Task: estimate the r2SCAN result for baddeleyite-type HfO₂.
Answer: one-dimensional √⟨u²⟩ for O at 0 K 5.2 pm, one-dimensional √⟨u²⟩ for O at 300 K 7.0 pm, one-dimensional √⟨u²⟩ for Hf at 0 K 2.6 pm and one-dimensional √⟨u²⟩ for Hf at 300 K 5.3 pm